Simulation summary

When Sm2NiO4 in P4_2/ncm, #138 (element: O) is calculated with a learned potential, harmonic, on a structure that the potential relaxed and DFT didn't, the upper edge divided by lower edge of the lowest-frequency gap in the phonon spectrum computed with a machine-learning force field (1 without a gap) is 1.04, the ZPE (MLIP) is 54.2 meV atom⁻¹, the vibrational entropy at 298 K by a learned potential is 167.3 J/(mol K), the oxygen phonon band centre from a machine-learned interatomic potential is 379 cm^-1 and the 1D u_rms (O, 298 K, ML potential) is 0.093 Å.

When RuPt2Al3 in P4/mmm, #123 is calculated with DFT (r2SCAN), the distance to the convex hull is 59 meV atom⁻¹, the atomisation energy per atom is 5.72 eV per atom, the electronic DOS g(EF) is 0.22 per eV per atom, the bare Sommerfeld coefficient is 3.12 mJ/(mol K²), the mass per unit volume is 11.37 g/cm³ and the DFT+SOC formation energy is -0.961 eV per atom.